{"formula": "titanium trialuminide", "sg": "Fmmm", "xc": "BEEF-vdW", "volume of the unit cell [Å³]": 253.4, "number of formula units Z": 4, "volume per atom [Å³]": 15.84}
{"formula": "wurtzite AlN", "sg": "P63mc", "xc": "DFT-PBEsol", "conventional cell volume (4 atoms) [Å³]": 42.14}
{"formula": "AuPt₂", "sg": "P3̄m1", "xc": "DFT-PBEsol", "volume of the conventional unit cell (3 atoms) [Å³]": 46.93, "volume per atom [Å³]": 15.64}
{"formula": "S₃TeW₂", "sg": "Pm", "xc": "vdW-DF-C09", "unit cell volume [Å³]": 117.4, "number of formula units Z": 1}
{"formula": "beta-silver iodide", "sg": "P6₃mc", "xc": "r2SCAN+rVV10", "unit cell volume (4 atoms) [Å³]": 138.4}
{"formula": "CuLaPt₂Sc", "sg": "I4̄m2", "xc": "DFT-r2SCAN", "unit cell volume [Å³]": 202.7, "number of formula units Z": 2}
{"formula": "ordered Sr₁.₅Ca₀.₅NCl", "sg": "Cm", "xc": "DFT-r2SCAN", "cell volume V [Å³]": 352.0, "number of atoms in the cell": 16}
{"formula": "Ag₈As₆Ba₄BiSn", "sg": "I4̄2m", "xc": "GAM", "cell volume (Z = 2) [Å³]": 1084}
{"formula": "CSi₂₂Sn", "sg": "P1", "xc": "GFN1-xTB (tight binding)", "cell volume [Å³]": 506.7, "number of atoms in the cell": 24, "volume per atom [Å³]": 21.11}
{"formula": "BaCrSb₂", "sg": "I4/mmm", "xc": "DFT-PBE", "remark": "not the ground state", "volume of the unit cell (16 atoms) [Å³]": 499.5, "volume per atom [Å³]": 31.22}
{"formula": "CHfMoN", "sg": "P3m1", "xc": "DFT-r2SCAN", "unit cell volume [Å³]": 90.90, "number of atoms in the cell": 8}
{"formula": "B₂GaSb₃", "sg": "P3m1", "xc": "DFT-PBEsol", "unit cell volume (6 atoms) [Å³]": 126.0}